Formula, Space group, measured, Theory, Result
K2HfSb2O6, "P-3m1, No. 164", -, r2SCAN+rVV10, in-plane (ab) electron effective mass 0.80 m0; me*[001] 0.86 m0
NaYSe2, "R-3m, No. 166", -, r2SCAN+rVV10, in-plane (ab) electron effective mass 0.47 m0; me*[001] 0.68 m0
Ba2Zn(BO3)2, "R-3m, No. 166", -, DFT (r2SCAN), in-plane (ab) electron effective mass 0.50 m0; me*[001] 0.43 m0
ScNpTiO6, "P42nm, No. 102", -, DFT (r2SCAN), in-plane (ab) electron effective mass 7.4 m0; me*[001] 2.7 m0
β-GaSe, P63/mmc, "electron mass 0.5 m_e (hexagonal, in the basal plane), electron mass 1.6 m_e (hexagonal, along c)", r2SCAN+rVV10, in-plane (ab) electron effective mass 0.29 m0; me*[001] 0.45 m0
BiAuO2, P63/mmc, -, DFT (r2SCAN), in-plane (ab) electron effective mass 0.47 m0; me*[001] 0.45 m0
ordered Ta0.5Nb0.5PtGa, "Pm, No. 6", -, DFT (r2SCAN), electron effective mass perpendicular to the ab plane 0.19 m0; me* along b 0.28 m0; electron effective mass along a 0.28 m0
ordered Mg0.5Cd0.5O, "Cm, No. 8", -, DFT (r2SCAN), effective mass of electrons in the [101] direction 0.30 m0; conduction-band effective mass normal to that direction 0.27 m0
PrP3O9·3H2O, "P-6, No. 174", -, DFT (r2SCAN), in-plane (ab) electron effective mass 0.53 m0; me*[001] 0.56 m0
C22H18N4O6, P-1, -, r2SCAN+rVV10, electron m* at 17° relative to [1−1−1] 1.9 m0; electron m* at 18° relative to [110] 2.8 m0; electron m* at 20° relative to [101] 5.2 m0
CuZnMo2O8, "P1, No. 1", -, DFT (r2SCAN), electron effective mass me* at 4° from a 17 m0; electron m* at 17° relative to [111] 28 m0
AcBeBrF4, C2/m, -, DFT (r2SCAN), me* along b 0.45 m0; electron m* at 2° relative to [101] 0.50 m0; effective mass mn* for electrons 22° away from the c axis 0.53 m0
Cs4KAg3F12, "I4/mmm, No. 139", -, DFT (r2SCAN), in-plane (ab) electron effective mass 15 m0; me*[001] 0.61 m0
NaPd2S3, "P-3m1, No. 164", -, DFT (r2SCAN), in-plane (ab) electron effective mass 0.37 m0; me*[001] 24 m0
PbMgBr4, "P2/m, No. 10", -, r2SCAN+rVV10, me*[001] 0.44 m0; me* along b 0.61 m0; electron effective mass perpendicular to the bc plane 6.1 m0
RbHo(SO4)2, "P-3, No. 147", -, DFT (r2SCAN), in-plane (ab) electron effective mass 0.63 m0; me*[001] 0.56 m0